When AlBNAs in R3m is calculated with PBEsol, the lattice parameter along the a axis is 3.252 Å, the lattice parameter c is 16.26 Å, the ρ$_{calc}$ is 4.240 g/cm3, the mean nearest-neighbour distance is 1.791 Å, the shortest Al–neighbor distance in the first coordination shell is 1.956 Å and the d$_{max}$ from Al to its first coordination shell is 1.956 Å.